Calculations on the (01-12) facet of BaNi2(AsO4)2 (R-3) (O-terminated, with Ni beneath, from the bulk band edges) with DFT-HSE06 yield a conduction band minimum below the vacuum level of 2.76 eV.
With r2SCAN shifted to the HSE06 gap, we obtain for Ra3Ir2H12 (P-3m1) a refractive index extrapolated to infinite wavelength of 1.98, a high-frequency dielectric constant ε∞ of 3.92, a real refractive index (589 nm) of 2.03, a zero-frequency electronic birefringence Δn(0) of 0.014, a birefringence (λ = 589 nm) of 0.015 and an Abbe value of 28.
With DFT-r2SCAN, we obtain for Ga6Sn (P4/nbm) an unscreened free-carrier plasma energy ħω_p of 6.30 eV, a lowest of the three principal unscreened plasma energies of 6.18 eV, a lowest-energy plasmon of 13.73 eV, a plasmonic FOM (−Re ε/Im ε) at 633 nm of 1.6, a percentage of solar radiation absorbed by an opaque slab of 14 % and a daylight transmittance of a 10 nm film of 8 %.
Calculations on the ruthenium iron aluminum carbide RuFe2AlC (P4/mmm) with DFT-PBEsol yield a density of states within about 0.2 eV of the Fermi energy of 0.931 states/eV per atom, a spin polarization near the Fermi level of -45.15 %, a G_VRH of 111.9 GPa, an isotropic Young's modulus in the Voigt–Reuss–Hill (VRH) scheme of 268.3 GPa, a c11 of 383.6 GPa and a c12 of 30.59 GPa.
Calculations on C22H18CoN2O10 (P-1) with r2SCAN+rVV10 yield a number of electrons in occupied 2p states per C atom of 2.5, a DOS-weighted average of E − E_VBM over occupied C 2p states of -5.86 eV, a number of electrons in occupied 2p states per O atom of 4.7 and a DOS-weighted average of E − E_VBM over occupied O 2p states of -4.95 eV.
Calculations on the bismuth vanadium oxide Bi9VO16 (P-4) with DFT-r2SCAN yield a volume per atom of 16.6 A^3/atom.
With r2SCAN+U, we obtain for CuFe2O2(PO4)2 (P21/c) a net magnetic moment μ of 0.00 μB/atom.
With DFT-r2SCAN, we obtain for Pd8ZnAl2 (C2/m) a R(450 nm) of 55 %, a R(550 nm) of 58 %, a R(633 nm) of 62 % and a R(650 nm) of 62 %.
Calculations on electrons in NaAl(CO3)(OH)2 (Imma) with HSE06 + SOC yield a max. power factor/τ (Seebeck magnitude ≥ 100 μV/K, T = 300 K) of 3.1 ×10¹⁰ W/(m K² s) and a max. power factor/τ (Seebeck magnitude ≥ 100 μV/K, T = 600 K) of 10 ×10¹⁰ W/(m K² s).
Calculations on the lanthanum hafnium gold arsenide LaHfAuAs3 (P21/m) with DFT-r2SCAN yield a density of states at the Fermi energy of 0.33 per eV per atom.
With DFT-r2SCAN, we obtain for Ti4Nb3Pd (Pmmm) an average partial charge on titanium by Bader partitioning of 0.91 e, an average partial charge on niobium by Bader partitioning of -0.66 e and an average partial charge on palladium by Bader partitioning of -1.68 e.
With DFT-r2SCAN, we obtain for intermetallic CaCuAl4 (Cmcm) a width of the energy range where the principal components of Re ε differ in sign of 0.00 eV and an avg. Im ε_inter for λ from 800 to 2500 nm of 43.
Calculations on intermetallic YRuSn2 (Cmcm) with DFT-r2SCAN yield a shear modulus μ of 48.7 GPa, a Young's modulus (Y) of 127 GPa, a Poisson's coefficient ν of 0.30, a density ρ of 8.20 g cm⁻³, an incompressibility K of 107 GPa and a universal anisotropy index A^U of 1.2.
With DFT-HSE06, we obtain for the calcium sulfide CaS3 (Aea2) (using the SrS3 cell parameters) a lowest optical phonon frequency at Γ (imaginary shown as negative) of -53.16 cm-1.
With DFT-r2SCAN, we obtain for intermetallic V2NiRh (P4/mmm) an imaginary dielectric function ε2 (interband only) at 3 eV of 22 and an imaginary dielectric function ε2 (interband only) at 5 eV of 8.5.
Calculations on intermetallic SrPb3 (R-3m) with WC yield a density of states within about 0.4 eV of the Fermi energy of 0.504 states/eV per atom.
Calculations on AgMo3O6(PO4)2 (P21/m) with DFT-HSE06 yield a calculated bandgap energy of 2.07 eV.
With DFT-r2SCAN, we obtain for the strontium platinum gold germanide Sr2PtAu3Ge4 (P-4m2) an imaginary dielectric function ε2 (interband only) at 3 eV of 7.1 and an imaginary dielectric function ε2 (interband only) at 5 eV of 6.6.
Calculations on Ca3Au2Ge (Cmmm) with DFT-r2SCAN yield a real part of the dielectric function at 633 nm of -7.4 and an imaginary dielectric function ε2(633 nm) of 9.3.
With r2SCAN+rVV10, we obtain for Ba6As3O2 (I4/mmm) a real part of the dielectric function at 633 nm of 6.2 and an imaginary dielectric function ε2(633 nm) of 1.1.
With r2SCAN+rVV10, we obtain for the hexagonal C(0001)/TiS3(001) interface a closest atomic contact across the interface of 3.43 Å and an interface dipole potential step ΔV of -0.73 eV.
Calculations on 1L-BiOBr contacted by Pb(111) with r2SCAN+rVV10 with HSE06 band edges (remark: this method failed a lab check: a barrier's change between two contacts, against spectra) yield a ΦBn of -0.422 eV and a ΦBp of 3.53 eV.
With the RPA on formation and cohesion (on r2SCAN's orbitals), we obtain for B3AsO6 (R3) a formation energy in the random phase approximation of -2.26 eV per atom and a RPA atomization energy per atom of 5.69 eV per atom.
With DFT-r2SCAN, we obtain for a neutral vacant Sb site in cuprostibite (Cu2Sb) (Sb-rich regime) (remark: ends as Cu on Sb's site beside a vacancy of Cu) a ΔEf without atomic relaxation of 1.74 eV and a Δμ_tot of 0.0 μ_B.